BaTe in P63/mmc was studied in HSE06, where its calculated smallest direct band-gap energy Eg,dir equals 2.53 eV, its calculated electronic band gap Eg with SOC included equals 2.15 eV and its calculated direct band gap with SOC equals 2.24 eV.